First-principles data

According to r2SCAN, N2SiZn [P3m1, No. 156] has a unit cell volume of 41.90 Å³ and a number of formula units Z of 1.
At the TM level, AlIrMgRu [F-43m, No. 216] shows a unit cell volume (Z = 4) of 221.5 Å³.
At the PBE level, HfZr2CN2 [P3m1] shows a unit cell volume (6 atoms) of 73.80 Å³.
According to PBEsol, HgMg2S4Zn [P4mm, No. 99] has a unit cell volume of 144.1 Å³ and a number of atoms in the cell of 8.